{"compound": "Ba2 Mn1 Sc1 Se5", "space_group": "Cmc2₁", "method": "HSE", "computed Eg (one spin channel) [eV]": 2.50}
{"compound": "Al1 C1 O1 Y1", "space_group": "P6₃mc", "method": "r2SCAN, without spin-orbit coupling, over all directions", "electron effective mass m* [mₑ]": 0.51}